* Ni1 Sb1 Sn1 (#166): PET-OMat-S (machine-learned potential) unit cell volume (hexagonal axes, Z = 6) 382.9 Å³
* cubic antiperovskite trisodium oxybromide: r2SCAN meta-GGA unit cell volume 93.30 Å³, number of formula units Z 1, volume per atom 18.66 Å³
* stannite Cu2HgGeS4: r2SCAN meta-GGA volume of the unit cell (Z = 2) 318.2 Å³, volume per atom 19.89 Å³
* ZnBe2S3 (Cmc21): r2SCAN+rVV10 volume of the conventional unit cell (24 atoms) 380.4 Å³
* Al3 B1 N4 (#215): PET-OMat-S (machine-learned potential) unit cell volume 75.17 Å³, number of atoms in the cell 8
* LiPN2 (I-42d): PET-MAD-S 1.6 (machine-learned potential) volume of the unit cell 148.4 Å³, number of formula units Z 4
* Mo1 Rh6 Si1 (#123): PET-OMAD-S (machine-learned potential) volume of the conventional unit cell 107.4 Å³, number of formula units Z 1, volume per atom 13.42 Å³
* Mo1 Sb2 (#58): SevenNet-0 (machine-learned potential) conventional cell volume (6 atoms) 139.0 Å³
* C2 Nb1 V2 (#15): GGA-PBEsol cell volume 219.5 Å³, number of atoms in the cell 20, volume per atom 10.98 Å³
* Ca1 Sn1 Zn1 (#186): r2SCAN meta-GGA volume of the conventional unit cell (6 atoms) 141.6 Å³, volume per atom 23.60 Å³
* O8 Si1 Sn1 Zn4 (#82): rigid-ion Morse (force field) conventional cell volume (28 atoms) 346.5 Å³
* Co2 Pd1 Ru1 Si8 (#123): MACE-MPA-0 (machine-learned potential) volume of the conventional unit cell (Z = 1) 169.9 Å³, volume per atom 14.16 Å³
* Ba2GaTaO6 (P4/mmm): GGA-PBE unit cell volume 136.6 Å³, number of formula units Z 1
* VPO5 (P4/nmm): r2SCAN+D3(BJ) unit cell volume 160.3 Å³, number of formula units Z 2
* BaNb4O5F (P4/mmm): r2SCAN meta-GGA cell volume 146.6 Å³, number of atoms in the cell 11, volume per atom 13.33 Å³
* Ga1 I1 Mg1 Te2 (#10): GGA-PBEsol unit cell volume 156.7 Å³, number of formula units Z 1
* Ca1 Y1 Zn1 (#8): HSE06 hybrid DFT volume of the unit cell (Z = 2) 173.2 Å³
* As1 Cs1 Li1 Na1 (#160): GGA-PBEsol cell volume V (hexagonal axes, 12 atoms) 381.5 Å³
* N1 Nb1 Si1 W1 (#25): GGA-PBEsol volume of the unit cell (4 atoms) 52.10 Å³
* Cd4 S2 Se1 Te1 (#6): GGA-PBE unit cell volume 235.3 Å³, number of formula units Z 1
* In4GaAlP2As4 (P1): MACE-MPA-0 (machine-learned potential) volume of the conventional unit cell 317.5 Å³, number of formula units Z 1
* Sr3Al2Ge2 (Immm): r2SCAN meta-GGA cell volume (14 atoms) 396.6 Å³
* Al1 As2 In5 Sb4 (#156): SG4 unit cell volume (Z = 1) 376.5 Å³
* Cd1 S2 Zn1 (#160): GGA-PBE cell volume V (hexagonal axes) 280.1 Å³, number of atoms in the cell 12, volume per atom 23.34 Å³
* CdSeO4 (Cmcm): GGA-PBE unit cell volume 366.1 Å³, number of formula units Z 4, volume per atom 15.25 Å³
* B1 Cl12 Sc7 (#146): r2SCAN meta-GGA unit cell volume (hexagonal axes) 1323 Å³, number of formula units Z 3
* N4 Sm1 Th3 (#221): r2SCAN meta-GGA unit cell volume (Z = 1) 135.8 Å³
* La3 O6 Sc1 (#8): GGA-PBEsol unit cell volume 305.1 Å³, number of formula units Z 2
* tin carbide (#136): HSE06 hybrid DFT volume of the unit cell (8 atoms) 133.2 Å³
* Al3 Rh1 (#15): optB88-vdW (remark: doubtful: it relaxed to a cell whose proportions differ from the given one's by over 8%) unit cell volume (Z = 4) 245.1 Å³, volume per atom 15.32 Å³
* Co5 Ti6 (#71): GGA-PBEsol volume of the unit cell (Z = 2) 293.7 Å³
* Ni3Cu3Sn2 (Pmm2): GGA-PBEsol unit cell volume (Z = 1) 105.4 Å³, volume per atom 13.17 Å³